Computed values

Li2Ni3F8 in #12 was studied in harmonic phonons (r2SCAN, with PBEsol+U's Born charges), where its min. optical phonon freq. at Γ (DFT-r2SCAN, neg. if imag.) equals 113 cm^-1, its ω_max(Γ) (r2SCAN, no LO-TO splitting) equals 465 cm^-1, its minimum r2SCAN phonon frequency at cell-doubling zone-boundary points (negative if imaginary) equals 42 cm^-1, its largest-magnitude imaginary frequency in the r2SCAN phonon spectrum (shown as negative, 0 if none) equals 0 cm^-1, its max. phonon freq. (r2SCAN) equals 576 cm^-1 and its r²SCAN mean phonon frequency equals 304 cm^-1.

Y2TiO5 in #62 was studied in r2SCAN, harmonic, where its min. optical phonon freq. at Γ (DFT-r2SCAN, neg. if imag.) equals 88 cm^-1, its ω_max(Γ) (r2SCAN, no LO-TO splitting) equals 681 cm^-1, its minimum r2SCAN phonon frequency at cell-doubling zone-boundary points (negative if imaginary) equals 63 cm^-1, its largest-magnitude imaginary frequency in the r2SCAN phonon spectrum (shown as negative, 0 if none) equals 0 cm^-1, its max. phonon freq. (r2SCAN) equals 699 cm^-1 and its r²SCAN mean phonon frequency equals 353 cm^-1.

Within r2SCAN+rVV10, harmonic, LiCuIn2Te4 in #121 (element: Cu) is found to have a min. optical phonon freq. at Γ (DFT-r2SCAN, neg. if imag.) of 45 cm^-1, an ω_max(Γ) (r2SCAN, no LO-TO splitting) of 352 cm^-1, a minimum r2SCAN phonon frequency at cell-doubling zone-boundary points (negative if imaginary) of 31 cm^-1, a largest-magnitude imaginary frequency in the r2SCAN phonon spectrum (shown as negative, 0 if none) of 0 cm^-1, a max. phonon freq. (r2SCAN) of 357 cm^-1 and a r²SCAN mean phonon frequency of 138 cm^-1.